crystal; space group; case; theory; remark; result
Fe₂GaSc₆; Immm; -; r2SCAN; -; "mean field temperature 857 K; Curie Weiss temperature 841 K"
InIrO₄; P2₁/c; at 300 K; r2SCAN; -; "frequency below which heat is carried (50%) 74 cm-1; frequency below which heat is carried (90%) 192 cm-1"
Mg₂P₂Sr; P-3m1; -; r²SCAN+SOC; -; "undoped Seebeck coefficient (a, 900 K) -527 μV/K; undoped Seebeck coefficient (c, 900 K) 361 μV/K"
chalcopyrite ZnGeP2; I-42d; -; r2SCAN; -; "elastic constant (C11) 136 GPa; elastic constant (C12) 57.5 GPa; elastic constant (C13) 59.6 GPa; elastic constant (C33) 135 GPa; elastic constant (C44) 71.3 GPa; elastic constant (C66) 70.1 GPa"
NiP₃Si₂; Imm2; -; r2SCAN; -; "rms displacement at 298 K (Ni, a) 0.095 Å; rms displacement at 298 K (Ni, b) 0.076 Å; rms displacement at 298 K (Ni, c) 0.074 Å; rms displacement at 298 K (Si, a) 0.076 Å; rms displacement at 298 K (Si, b) 0.078 Å; rms displacement at 298 K (Si, c) 0.078 Å"
AgOSY; Pcca; -; r2SCAN; -; formation energy -2.2 eV per atom
Ge₂NiZr₂; C2/m; (001) slab, no spin; r2SCAN; -; surface energy 1.7 J/m²
CaCsF₆Tl; Imma; -; r2SCAN; -; "electrons per atom (filled shells, F 2p) 5.7; band centre from the valence band top (filled shells, F 2p) -1.20 eV"
C₃H₉BF₃P; P2₁/m; -; r²SCAN+rVV10; -; distance to the next valence band 0.00 eV
Al₂Ir₂Mn₂TaZr; P-4m2; -; r2SCAN; -; "colour CIELAB (L*) 74; colour CIELAB (a*) 0.00; colour CIELAB (b*) 3; colour CIELAB (C*) 3"
Th3Se2S; Immm; -; r2SCAN; -; "shear modulus 33 GPa; Young's modulus 91 GPa"
CrCuS₃Sr; P2₁/m; -; r²SCAN shifted to the HSE06 gap; -; "theoretical onset above band gap 0.16 eV; onset of direct absorption at 10 per μm 2.53 eV; direct absorption at 589 nm 3.5 per μm; efficiency of an ideal solar cell 0.5 μm thick by direct absorption 24.6 %"
Ca₂FN; Fd-3m; hydrogen interstitial defect (Hᵢ); r²SCAN with HSE06 band edges; -; "transition level above valence band (+1/-1) 1.35 eV; transition level below conduction band (+1/-1) 1.65 eV"
Ce₂HfN₅Ti; Cmc2₁; -; r2SCAN; -; "largest spin moment within a sphere 0.45 μB; best other order less best altermagnet -0.7 meV per magnetic atom"
HfSSe₅Zr₂; P3m1; arsenic substitutional on selenium (As(Se)) (site 3 of 5), 1 in 20; rev-vdW-DF2; doubtful; "net spin moment of the cell 0.324 μB; largest spin moment on one atom 0.040 μB"
F₆GeLiTl; P312; -; r2SCAN; -; "field gradient Vzz (Ge) 0.32 ×10²¹ V/m²; field gradient's asymmetry (Ge) 0.00; quadrupole coupling size (Ge) 1.52 MHz; highest NQR line (Ge) 0.254 MHz; field gradient Vzz (F) 13.0 ×10²¹ V/m²; field gradient's asymmetry (F) 0.15"
Ga₂Ru₃V; P4/mmm; -; r2SCAN; -; "interband ε2 (3 eV) 24; interband ε2 (5 eV) 9.1"
wurtzite-stannite Cu2CdGeS4; Pmn21; -; r2SCAN; -; "vibrational free energy (50 K) 37 meV/atom; vibrational free energy (100 K) 33 meV/atom; vibrational free energy (200 K) 14 meV/atom; vibrational free energy (298 K) -14 meV/atom; vibrational free energy (600 K) -142 meV/atom; vibrational free energy (1000 K) -371 meV/atom"
MgNSc₃; Pm-3m; (100) slab; r²SCAN+rVV10; -; surface energy 1.4 J/m²
Br₆Cs₂FeSn; Immm; -; HSE06; -; sizes of the largest moments within atomic spheres (Fe) 3.61 μB
H₂LiO₃P; Pna2₁; -; r2SCAN; -; "strongest infrared line 2646 cm-1; strongest infrared line's intensity 1918 km/mol; total infrared intensity 6206 km/mol; highest polar longitudinal frequency 2757 cm-1"
PtRhVW; Pmmm; rhenium substitutional on tungsten (Re(W)), 1 in 8; r2SCAN; -; density of states within about 0.4 eV of the Fermi level 0.591 states/eV per atom
GdLiPbSe₃; C2/m; -; HSE06; -; theoretical band gap 2.0 eV
H₁₂Ni₂Ra₃; P-3m1; -; r2SCAN; -; sizes of spin moments (with spin-orbit coupling, Ni) 0.34 μB